With r2SCAN, we obtain for KBaGaF6 (P312) a mean Bader basin volume V_Bader of K of 18.6 Å3, a mean Bader basin volume V_Bader of Ba of 27.3 Å3, a mean Bader basin volume V_Bader of Ga of 6.5 Å3 and a mean Bader basin volume V_Bader of F of 16.7 Å3. Calculations on AlFe5Zr4 (#123) with r2SCAN yield a mean Bader basin volume V_Bader of Zr of 14.6 Å3, a mean Bader basin volume V_Bader of Fe of 18.0 Å3 and a mean Bader basin volume V_Bader of Al of 8.5 Å3.